DFT results

formula	space group	method	result
InAlGaN₃	Pmn2₁, #31	DFT (PBEsol)	cell volume (12 atoms) 147.2 Å³
HfZrTiNi₃PdAs₄	Pm, #6	r2SCAN meta-GGA	unit cell volume (Z = 1) 177.8 Å³
MoPdZn₂	P4/mmm, #123	PET-OMat-S (machine-learned potential)	cell volume V (4 atoms) 58.62 Å³
NaScTi₂O₆	Pmc2₁, #26	HSE06 hybrid DFT	cell volume V 413.6 Å³; number of formula units Z 4; volume per atom 10.34 Å³
CsNaBeF4	P63	DFT (PBEsol)	cell volume V (14 atoms) 248.4 Å³
Cu3Al4	R3m	DFT (PBEsol)	unit cell volume (hexagonal axes) 290.0 Å³; number of formula units Z 3
AlNi6Ga	P4/mmm	MACE-MPA-0 (machine-learned potential)	unit cell volume (8 atoms) 91.08 Å³
Ag₁₂Sn₃Sb	Pmm2, #25	DFT (PBEsol)	volume of the unit cell (Z = 1) 292.2 Å³
chalcostibite copper antimony disulfide	Pnma, #62	r2SCAN+rVV10	unit cell volume 328.6 Å³; number of atoms in the cell 16
Sc4TeSe	Cmcm	PET-OMat-S (machine-learned potential)	volume of the conventional unit cell (24 atoms) 512.6 Å³; volume per atom 21.36 Å³
LaPt2Si2	I4/mmm	HISS	unit cell volume (10 atoms) 180.9 Å³
NaCuSe	P-6m2	r2SCAN meta-GGA	unit cell volume 61.11 Å³; number of formula units Z 1
CuPtAl₂	Pmmm, #47	DFT-LDA	volume of the unit cell (Z = 1) 53.59 Å³
Nb₃HfO₈	Cmmm, #65	MACE-MPA-0 (machine-learned potential)	volume of the conventional unit cell 297.9 Å³; number of atoms in the cell 24
K2B4O7	P-1	vdW-DF3-opt2	unit-cell volume (52 atoms) 614.6 Å³; volume per atom 11.82 Å³
rocksalt calcium selenide	Fm3̄m, #225	DFT-LDA	cell volume (Z = 4) 195.2 Å³; volume per atom 24.40 Å³
VAsO5	P1	r2SCAN meta-GGA	unit cell volume (Z = 3) 370.6 Å³
GaAl₅P₄N₂	Cm, #8	PET-OMAD-S+D3(BJ) (machine-learned potential)	cell volume 388.1 Å³; number of formula units Z 2
Ni₂ZrSn	Fm3̄m, #225	r2SCANh	unit cell volume 244.0 Å³; number of formula units Z 4
Hg₄PbSe₄Te	Imm2, #44	r2SCAN meta-GGA	unit cell volume (Z = 2) 654.7 Å³
YPdAl₅	P4/mmm, #123	DFT (PBEsol)	unit cell volume (Z = 1) 125.8 Å³; volume per atom 17.97 Å³
Zr3O4NF	Amm2	r2SCAN meta-GGA	cell volume V 187.4 Å³; number of atoms in the cell 18; volume per atom 10.41 Å³
KPbLuF₆	Cmc2₁, #36	DFT (PBE)	conventional cell volume (Z = 4) 563.8 Å³
YbNi2Al3	P6/mmm	r2SCAN meta-GGA	unit-cell volume 93.72 Å³; number of atoms in the cell 6; volume per atom 15.62 Å³